{"formula": "ZnGeI4", "sg": "Pm", "xc": "r²SCAN+D4", "layer exfoliation energy [meV Å⁻²]": 9.5}